DFT results

1. Ba2Zr7O16 in R-3, rhombohedral, dysprosium-for-barium substitution (Dy(Ba)), in the growth that favours it most: r2SCAN with HSE06 band edges E_f(q = +1, E_F = E_VBM) -4.54 eV
2. C6H14CuN2O6 in P21, monoclinic: r2SCAN+rVV10 elastic constant C46 -0.4 GPa
3. NaLi2AuO2 in Pnnm, orthorhombic: r2SCAN with spin–orbit coupling valence-band spin-splitting energy 0.00 meV, linear-in-k valence-band spin-splitting parameter 0.00 eV Å, spin splitting of the conduction band 0.00 meV, coefficient α of the linear-in-k spin splitting in the conduction band 0.00 eV Å
4. stillwellite-type BaBPO5: r2SCAN with spin–orbit coupling valence-band spin-splitting energy 0.00 meV, spin splitting of the conduction band 0.00 meV
5. Ba2RuPdGa6 in R-3m, rhombohedral: DFT (r2SCAN) Ba-5d N(E_F) per eV per Ba atom 0.25, Ru-4d N(E_F) per eV per Ru atom 1.10, Pd-4d N(E_F) per eV per Pd atom 0.14, Ga-4s N(E_F) per eV per Ga atom 0.030, Ga-4p N(E_F) per eV per Ga atom 0.29
6. YNi4Ag in F-43m: DFT (r2SCAN) shear modulus μ 69.7 GPa, Young's modulus E 181 GPa, Poisson ratio (ν) 0.30, density 8.62 g/cc, bulk modulus (K) 150 GPa, universal elastic anisotropy index 0.05
7. ErHf2Sn in Cmcm, orthorhombic: DFT (r2SCAN) enthalpy of formation -0.50 eV/atom
8. Mg2Cd3S2Te3 in Imm2: DFT (r2SCAN) static dielectric constant 9.0
9. Cd2Zn2Se3Te in C2, monoclinic, +1% biaxial strain in the (001) plane, other dimensions held: DFT (PBEsol) harmonic mean of the directional hole effective masses 0.150 m_0, elastic strain energy 1.623 meV atom⁻¹, mean biaxial stress (tension positive) 1.168 GPa
10. ordered W0.5Mo0.5O3 in P21/c, monoclinic: DFT (r2SCAN) energy above the hull (EAH) 75 meV atom⁻¹, cohesive energy per atom 5.95 eV/atom, density 6.06 g/cc, formation enthalpy with spin-orbit coupling -2.109 eV/atom
11. Ca4GeS5 in I4, on the lattice of Ca4GeSe5: DFT (PBEsol) calculated minimum direct band gap 2.755 eV
12. CsBiGeS4 in P21/c: r2SCAN+rVV10 energy above the hull (EAH) 0.0 meV atom⁻¹, cohesive energy per atom 3.61 eV/atom, density 4.55 g/cc, formation enthalpy with spin-orbit coupling -0.745 eV/atom [measured: CsBiGeS4 (monoclinic): density 4.482 g/cm³ (153 K, calculated from X-ray cell)]